DFT results

CaGa₄O₇ (No. 15) was studied in r2SCAN+rVV10, where its electrons' distance to the next band at their edge equals 2.98 eV, its holes' least distance to the next band, among the states near their edge equals 0.23 eV, its hole mass in the lightest direction equals 1.00 mₑ, its distance from the holes' edge to the other spin's equals 0.00 eV and its holes' distance to the next band at their edge equals 0.31 eV.